SrCuSb (P63/mmc), interstitial Cu, in the growth that favours it most / r2SCAN+rVV10 with HSE06 band edges / E_form at the VBM (q = +1) 1.96 eV / E_form at the VBM (q = 0) 2.15 eV / E_form at the VBM (q = -1) 2.65 eV
Ca1 Mg3 (Cmcm) / r²SCAN / L* value 92 / CIELAB a* (+ red, − green) -2 / CIELAB b* 4 / CIELAB chroma 4
H1 Na1 P1 Rb1 (P3m1) / r2SCAN+rVV10 shifted to the HSE06 gap / n∞ 2.08 / high-frequency dielectric constant 4.33 / optical constant n at 589 nm 2.38 / Δn(λ → ∞) 0.079 / refractive-index anisotropy at 589 nm 0.304 / photon energy at which the direct absorption coefficient reaches 1 μm⁻¹ 2.17 eV
Bi1 N3 Th3 (C2/m), elements: metals / r²SCAN (remark: another defect is cheaper) / lowest antisite pair formation energy 7.89 eV
Ag2 Ga1 In1 Te4 (I-4), Ga vacancy / HSE / ε(0/1-) − Ev 0.23 eV / Ec − ε(0/1-) 0.91 eV
Cu1 F2 O3 W1 (P2_1/m), (10-1)-oriented surface, terminated by 2 F, with W beneath, from the bulk band edges / HSE / conduction band minimum below the vacuum level 4.59 eV
F6 La1 Pd1 (Fm-3m) / r²SCAN / per-atom electron population of the occupied F(2p) states 5.5 / fluorine 2p band centre (filled states only, valence band top at zero) -4.00 eV
Fe1 Mn2 V3 (P4/mmm) / r²SCAN / local magnetic moment on Mn 2.84 Bohr magnetons / local magnetic moment on Fe 2.60 Bohr magnetons
Rh2O3(II)-type Ga2O3 / r²SCAN / dω/dP of the highest-frequency phonon 4.2 cm-1/GPa / Grüneisen parameter of the highest-frequency mode 1.36 / lowest mode Grüneisen parameter γi, excluding modes below 50 cm-1 0.63 / K 236 GPa; vs experiment: Ga2O3 (β, C2/m): bulk modulus 202 GPa
As2 C2 Nb1 Ti3 (P3m1) / r²SCAN / interband ε2 at 3 eV 15 / interband ε2 at 5 eV 11
CsNaNbF6 (P-31c) / r²SCAN / per-atom electron population of the occupied Cs(5p) states 6.0 / cesium 5p band centre (filled states only, valence band top at zero) -9.15 eV / per-atom electron population of the occupied Nb(4d) states 2.5 / niobium 4d band centre (filled states only, valence band top at zero) -5.71 eV / per-atom electron population of the occupied F(2p) states 5.6 / fluorine 2p band centre (filled states only, valence band top at zero) -6.51 eV
orthorhombic BaPdS2(110) on rhombohedral RbSmO2(0001) / r2SCAN+rVV10 / work per unit area to separate the interface into two free surfaces 0.31 J m-2 / d_min (film–substrate) 3.10 angstrom / dipole potential step across the interface 1.33 eV
VMo7 (P4/mmm), Cr substituting for V, 1 in 4 / LDA (remark: doubtful: it includes the strain energy of another functional's geometry) / substitution energy 0.81 eV
KBiCu2F8 (I422) / r²SCAN / VB1–VB2 splitting in the spin channel of the VBM 0.00 eV
Ba1 Bi2 Mg2 (P-3m1) / r2SCAN shifted to the HSE06 gap+SOC / n∞ 3.45 / high-frequency dielectric constant 11.9 / optical constant n at 589 nm 4.05 / Δn(λ → ∞) 0.056 / refractive-index anisotropy at 589 nm 0.494 / photon energy at which the direct absorption coefficient reaches 1 μm⁻¹ 0.83 eV
C4 Hf2 Ta3 V1 (C2) / LDA / DOS within ~0.4 eV of EF 0.344 states/eV per atom
CaCd2Se3 (Cc) / a fit to the RPA's screening (on r2SCAN's bands) / inverse screening length μ 1.15 Å⁻¹
K3 O8 P2 Pr1 (P2_1/m) / HSE (remark: 4f levels left out) / computed bandgap energy 6.64 eV
Ca2 Ni1 Y1 (Cmcm) / r²SCAN / E_form -0.17 eV/atom
amorphous (Al2O3)0.204(HfO2)0.395(SiO2)0.331(Sc2O3)0.07 / r2SCAN+rVV10 (remark: a learned potential made the glass) / harmonic vibrational heat capacity per unit mass at 500 K 0.560 kJ/(kg K) / harmonic vibrational heat capacity per unit mass at 600 K 0.587 kJ/(kg K)
Al1 Cu1 Se4 Si1 (I-4) / r²SCAN / E_hull 9 meV atom⁻¹ / E_coh per atom 3.83 eV/atom / density 4.43 g/cm³; vs experiment: Al1 Cu1 Se4 Si1 (tetragonal): density 4.23 g/cm³
C14H13F2N3O2S (P-1) / r2SCAN+rVV10 / E_form -0.23 eV/atom
Ca3 Mo1 N4 (Pnma) / r2SCAN+SOC / band gap Eg including spin-orbit coupling (r2SCAN) 2.22 eV
Ge2 Ni1 Pt1 Ti2 (R3m), -1% [0001] uniaxial strain / SevenNet-l3i5 (machine-learned potential) / total energy per atom referenced to zero strain 0.756 meV atom⁻¹ / axial stress under uniaxial loading (tensile positive) -1.462 GPa
Ag1 Au6 Sn1 (Amm2) / r²SCAN / unscreened Drude plasma energy 6.88 eV / lowest principal unscreened plasma frequency 6.64 eV / plasmonic FOM (−Re ε/Im ε) at 633 nm 1.6 / percentage of solar radiation absorbed by an opaque slab 23 % / light transmittance τv of a 10 nm layer 37 % / bandwidth of hyperbolic dispersion 0.00 eV
Zr2S3Se (C2/m), sheet, 2 layers / r2SCAN+rVV10 / computed minimum direct band gap 1.122 eV
chalcopyrite MgGeP2(110) on tetragonal AgGaS2(110), coincidence cell 2 / r2SCAN+rVV10 / reversible work per unit area to separate the interface into two free surfaces 0.94 J m-2 / closest approach of atoms across the junction 2.13 angstrom / potential energy step across the interfacial dipole layer -0.23 eV
Cl6 Cr1 K2 Na1 (Fm-3m) / r2SCAN+U+rVV10 / magnetic moment 0.00 μ_B/atom
In6TeO12 (R-3) / r²SCAN / electron density-of-states effective mass 0.21 m0 / conduction band effective density of states Nc at 300 K 2.5e+18 cm^-3 / energy separation to the next conduction band 3.63 eV / mh* 8.8 m0 / density-of-states mass md* for holes 14 m0 / effective DOS Nv (T = 300 K) 1.4e+21 cm^-3
Bi2 Sn1 Sr1 (I-42d), temperature: 300, bands: hse06, doping: 20 / Boltzmann transport in two models of scattering (r2SCAN's bands fitted to HSE06's, with spin-orbit coupling) / two-signed Seebeck coefficient at 300 K 0.0 μV/K
Mg2NiAg (P4/mmm) / r²SCAN / absolute value of the nuclear quadrupole coupling constant of nickel 3.67 MHz / highest-frequency Ni NQR line 1.84 MHz
cubic Ge(110)/cubic Ca3BiN(110) heterojunction / r2SCAN+rVV10 with HSE06 band edges / ΔEc (Ge relative to Ca3BiN) 0.14 eV